Q: What does HSE06 give for B1 ScP?
A: The unit cell volume (Z = 4) is 149.7 Å³ and the volume per atom is 18.72 Å³.

Q: What does r2SCAN give for trigonal BaLaO₆I (space group P312)?
A: The unit cell volume (9 atoms) is 159.9 Å³.

Q: What does r2SCAN give for orthorhombic SrNbO₃?
A: The unit cell volume is 261.6 Å³, the number of formula units Z is 4 and the volume per atom is 13.08 Å³.

Task: estimate the PBEsol result for monoclinic PdSeS (space group P2₁/c).
Answer: unit cell volume 236.3 Å³ and number of atoms in the cell 12